HfTi2Pd4Sb4 (space group #121), hole carriers
functional: r2SCAN+SOC
remark: The undoped crystal's own electrons and holes change the coefficient by 10 μV/K or more up to 10¹⁸ per cm³ at 600 K and up to 10¹⁹ at 900 K, and the second set's often at heavier doping and lower temperature too. Those values hang on the gap, and on giving electrons and holes the same relaxation time
600 K Seebeck coefficient when doped to 1e+18 carriers per cubic centimeter: 643 μV/K
600 K Seebeck coefficient when doped to 1e+19 carriers per cubic centimeter: 527 μV/K
600 K Seebeck coefficient when doped to 1e+20 carriers per cubic centimeter: 333 μV/K
600 K Seebeck coefficient when doped to 1e+21 carriers per cubic centimeter: 154 μV/K

HfPt12In3 (space group P4/mmm)
functional: r²SCAN
EFG asymmetry (Hf): 0.00

ZnSnSSe (space group #186)
functional: rev-vdW-DF2
mean atomic volume: 26.7 Å³ per atom

HgAs2O6 (space group #162), CB electrons
functional: HSE06+SOC
900 K Seebeck coefficient when doped to 1e+18 carriers per cubic centimeter: -456 μV/K
900 K Seebeck coefficient when doped to 1e+19 carriers per cubic centimeter: -262 μV/K
900 K Seebeck coefficient when doped to 1e+20 carriers per cubic centimeter: -99 μV/K

C14H12F12I2N2 (space group P-1)
functional: r2SCAN+rVV10
heat of formation: -0.66 eV per atom

AgVICl6 (space group #1)
functional: r2SCAN+rVV10
E_hull: 39 meV atom⁻¹
cohesive energy: 2.92 eV per atom
calculated density: 3.41 g/cm³
formation energy with SOC: -0.983 eV per atom

Mn2VO5 (space group C2/c)
functional: r2SCAN+U
rms displacement of O along the a axis at 298 K: 0.091 Å
O rms displacement from equilibrium along b, ⟨u_b²⟩^(1/2), at 298 K: 0.095 Å
root-mean-square displacement of oxygen along the c axis at 298 K: 0.102 Å

ZnMnCrS4 (space group Imma), (101) surface, ending in Mn over Zn and, on the other side, ending in Zn over 4 S
functional: r²SCAN
mean specific surface energy: 0.74 J m-2
average tensile surface stress (τ_11 + τ_22)/2: -0.4 N/m

K2PtICl3 (space group #38)
functional: r2SCAN+rVV10
electron effective mass m*: 0.65 m_0

Ca4Ta2O9 (space group P-3c1), at 300 K
functional: r²SCAN
50% thermal conductivity accumulation frequency: 60 1/cm
90% thermal conductivity accumulation frequency: 166 1/cm

IrAg2Zn8 (space group #71)
functional: r²SCAN
Bader volume averaged over Ir sites: 20.5 Å³
Bader volume averaged over Ag sites: 18.1 Å³
Bader volume averaged over Zn sites: 13.3 Å³

SrLaPt2Ge6 (space group Amm2)
functional: PBEsol
Debye temperature (elastic): 268.3 K